GdZnIn (P63/mmc) by DFT (r2SCAN) => electronic density of states at the Fermi level N(EF) 0.43 per eV per atom